When the Sr-Ca-Ni compound SrCa6Ni2 in Immm is calculated with r2SCAN meta-GGA, the Sr 4d contribution to N(EF) in states per eV per Sr atom is 1.35, the Ca 3d contribution to N(EF) in states per eV per Ca atom is 0.50 and the Ni 3d contribution to N(EF) in states per eV per Ni atom is 0.34.
When Eu2MgIrO6 in P21/c is calculated with r2SCAN meta-GGA, the V/N is 11.9 Å^3/atom.
We ran r2SCAN meta-GGA on the Ca-Ag-Zn-In compound CaAg4ZnIn2 in R-3m and found that its electronic density of states at the Fermi level N(EF) is 0.34 per eV per atom.
When SrSO4 in P21/c (at 600 K) is calculated with r2SCAN meta-GGA, the κL is 1.1 W m-1 K-1, the phonon thermal conductivity of the isotopically pure crystal is 1.1 W m-1 K-1 and the CV/V is 2.69 MJ/(m³ K).
We ran r2SCAN+rVV10 shifted to the HSE06 gap on Ge2OF2 in C2/m and found that its absorption threshold for vertical transitions at α = 1 μm⁻¹ is 4.39 eV, its theoretical absorption onset relative to the band gap is 0.20 eV, its absorption threshold for vertical transitions at α = 10 μm⁻¹ is 4.74 eV, its direct contribution to the absorption coefficient at 589 nm is 0.00 per μm and its ideal solar cell efficiency for a 0.5 μm thick absorber with direct absorption only is 0.0 %.
When Ag2ScF5 in Pnma is calculated with r2SCAN meta-GGA, the formation enthalpy is -2.72 eV/atom.
When Ba2Sr2Bi2O in I4/mmm is calculated with r2SCAN+rVV10, the formation enthalpy is -1.78 eV/atom.
When InNbF6 in R-3m is calculated with r2SCAN meta-GGA, the electron effective mass is 24.00 m_0.